| crystal | symmetry | system | functional | density of states within about 0.4 eV of the Fermi energy [states/eV per atom] |
|---|---|---|---|---|
| Rh2Ru4NbTa | Pmm2, no. 25 | - | GGA-PBEsol | 0.935 |
| TaW3S5Se3 | P1 | As substituting for Se (site 3 of 3), 1 in 6 | r2SCAN+D3(BJ) | 0.374 |